Simulation summary

compound  symmetry  functional  cell volume per atom [A^3/atom]
Li<sub>6</sub>ZnTe<sub>4</sub>  P6<sub>3</sub>mc, No. 186  r²SCAN+rVV10  23.3